DFT results

According to DFT (r2SCAN), PtSc2 [Pnma, #62] has a density of states at the Fermi level with spin-orbit coupling of 0.99 per eV per atom and a cohesive energy Ec including the spin-orbit interaction of 5.44 eV per atom.
At the DFT (r2SCAN) level, AgInS [R-3m, #166] shows a volumetric mass density of 5.785 g/cm³, an average nearest-neighbor distance of 2.493 Å, a cell parameter a of 6.205 Å, a c of 26.32 Å and a ⟨d⟩ from the Ag site to its 2 NNs of 2.375 Å.
At the vdW-DF-cx level, a sheet of InSbSnTe4 (remark: doubtful) shows an ionisation energy of 5.26 eV.
At the DFT (r2SCAN) level, LaNiSi2 [Cmcm, #63] shows a PDOS(EF) of lanthanum 5d orbitals per eV per atom of La of 0.50, a PDOS(EF) of lanthanum 4f orbitals per eV per atom of La of 0.083, a PDOS(EF) of nickel 3d orbitals per eV per atom of Ni of 0.40 and a PDOS(EF) of silicon 3p orbitals per eV per atom of Si of 0.24.
At the DFT (r2SCAN) level, IrNb14Ti [Cmmm, #65] shows a ⟨q_Bader⟩(Ti) of 0.92 e, a ⟨q_Bader⟩(Nb) of 0.08 e and a ⟨q_Bader⟩(Ir) of -2.07 e.
According to DFT (r2SCAN), Al4Cu2Zr3 [C2/m, #12] has a ρ × λ (worst axis) of 25.3 ×10⁻¹⁶ Ω m².
According to DFT (r2SCAN), InLiO6Si2 [C2/c, #15] (T = 600 K) has a third- to second-order force ratio F3/F2 in percent at classical thermal displacements of 19, a % of heat-carrying phonon scattering from 4ph processes of 16 and a coherences' conductivity κC as a percentage of total lattice thermal conductivity of 18.
At the hybrid DFT (HSE06) level, Ba2NpO6Pt [C2/m, #12] shows a calculated VBM–CBM gap of 2.06 eV.